Calculated properties

r2SCAN meta-GGA gives PrCo2As2 in I4/mmm an interband ε2 (3 eV) of 10 and an interband ε2 (5 eV) of 11.
r2SCAN meta-GGA gives Al3F17Sn2 in R-3m a calculated least direct gap of 4.38 eV.
r2SCAN+rVV10 predicts that BaSn3S4 in Cmcm has an energy above hull of 60 meV/atom, a cohesive energy of 4.09 eV/atom, a density of 4.60 g/cm³ and a formation energy with spin-orbit coupling of -0.967 eV/atom.
HSE06 + SOC gives holes in the valence band of CsHO4Se in P21/c (remark: The holes are so heavy that they may hop rather than move in bands, which the calculation assumes) a Seebeck coefficient at 600 K (doping 1e+18 per cm³) of 826 μV/K, a Seebeck coefficient at 600 K (doping 1e+19 per cm³) of 627 μV/K, a Seebeck coefficient at 600 K (doping 1e+20 per cm³) of 429 μV/K and a Seebeck coefficient at 600 K (doping 1e+21 per cm³) of 230 μV/K.
r2SCAN meta-GGA gives ordered Zr0.5Ti0.5Cr2 in P-3m1 a formation energy of 0.15 eV per atom.
DFT (PBEsol) predicts that FeNb10Re in I4/mmm has a net magnetic moment of 0.03 μB per atom.
r2SCAN meta-GGA gives SbSrZr in P4/nmm a density of 5.63 g/cm³, an energy above competing phases of 88 meV/atom, a cohesive energy of 4.20 eV/atom and a states at Fermi level of 0.33 per eV per atom.
r2SCAN+rVV10 gives Br3Ir in C2/m a layer electron affinity of 3.92 eV, a layer thickness between outermost nuclei of 2.79 Å, a layer strain when freed of 0.0 %, a layer spacing in the crystal of 5.99 Å and a shortest contact between layers of 3.76 Å.
r2SCAN meta-GGA gives TaNb5W4 in P4/mmm an absorption of a small sphere in water (400 to 700 nm) of 12 μm²/μm³ and an absorption of a small sphere in water (700 to 1350 nm) of 4.6 μm²/μm³.
r2SCAN+rVV10 with HSE06 band edges gives bcc W(110) on top of BaHfN2(001) (remark: this method failed a lab check: a barrier's change between two metals on one substrate) an electron barrier of 1.78 eV and a hole barrier of 0.359 eV.
r2SCAN meta-GGA predicts that O8P2SrTe in P21/c has a hole mass (at 23° from c) of 6.2 m_e, a hole mass (along b) of 8.2 m_e and a hole mass (at 12° from [101]) of 9.5 m_e.
HSE06 hybrid DFT gives In replacing C in 4H-CSi in P63mc (Wyckoff site 2b, x = 1/3, y = 2/3, z = 0.44) (remark: further charges may be stable) an emission width at 300 K (hole capture at charge -1) of 0.41 eV.
DFT-LDA predicts that NaAlS2 in P-4m2 has a volume of 22.0 Å³ per atom.
r2SCAN+rVV10 predicts that FrI2Rb in R-3m has an electrons per atom (filled shells, Rb 4p) of 6.0, a band centre from the valence band top (filled shells, Rb 4p) of -9.36 eV, an electrons per atom (filled shells, I 5p) of 5.7 and a band centre from the valence band top (filled shells, I 5p) of -0.37 eV.
r2SCAN with HSE06 band edges predicts that an O self-interstitial in C2CaO6Zn in R-3 has a transition level above valence band (+1/0) of 0.87 eV, a transition level below conduction band (+1/0) of 5.31 eV, a transition level above valence band (0/-1) of 2.71 eV, a transition level below conduction band (0/-1) of 3.47 eV, a transition level above valence band (-1/-2) of 2.77 eV and a transition level below conduction band (-1/-2) of 3.41 eV.
r2SCAN meta-GGA gives Ba2Ag4Sn3Sb in P-4m2 a calculated band gap with spin-orbit coupling of 0.00 eV.
r2SCAN+rVV10 gives rock-salt HgTe in Fm-3m (remark: has imaginary modes) a most imaginary phonon frequency of -19 cm-1 and a highest phonon frequency of 131 cm-1.
PBE+D3 gives B4Re in P63/mmc an elastic constant C33 of 1049 GPa, an elastic constant C44 of 187 GPa and an elastic constant C66 of 232 GPa.
r2SCAN+rVV10 gives a-Si–B–H (73 at.% Si, 11 at.% B and 16 at.% H, mass density 2.262 g cm⁻³) (remark: a learned potential made the glass; this method failed its lab check; its conductivities tend to be low) a Allen-Feldman thermal conductivity at 300 K of 0.670 W/(m K) and a thermal diffusivity at 300 K of 0.368 mm²/s.
r2SCAN with HSE06 band edges predicts that HfC on Si(001) (remark: this method failed its lab check) has an electron barrier of 0.36 eV and a hole barrier of 0.76 eV.
r2SCAN with HSE06 band edges gives an O-site vacancy in O4PbU in Pbcm (Wyckoff 8e, x = 0.3, y = 0.09, z = 0.58) (remark: further charges may be stable) a zero phonon line (electron capture at charge +2) of 1.63 eV, a relaxation energy (electron capture at charge +2) of 0.59 eV, a classical barrier to nonradiative capture (electron capture at charge +2) of 0.46 eV and an emission peak if radiative (electron capture at charge +2) of 1.04 eV.
r2SCAN meta-GGA gives AuBa2Ge2Zn in P-6m2 a states at the Fermi level per eV per atom of its element (Ba 5d) of 0.39, a states at the Fermi level per eV per atom of its element (Au 5d) of 0.22, a states at the Fermi level per eV per atom of its element (Zn 3d) of 0.011, a states at the Fermi level per eV per atom of its element (Ge 4s) of 0.018 and a states at the Fermi level per eV per atom of its element (Ge 4p) of 0.94.
r2SCAN meta-GGA gives CuRhS4Si in Imma a mean electron effective mass of 0.54 electron masses.
r2SCAN with HSE06 band edges predicts that a Si-site vacancy in AgLa3S7Si in P63 (defect formation energy minimized over growth conditions) (remark: further charges may be stable) has a formation energy with Fermi level at valence band top (charge +2) of -0.15 eV, a formation energy with Fermi level at valence band top (charge +1) of 1.02 eV, a formation energy with Fermi level at valence band top (charge 0) of 2.19 eV, a formation energy with Fermi level at valence band top (charge -2) of 5.12 eV and a formation energy with Fermi level at valence band top (charge -4) of 9.16 eV.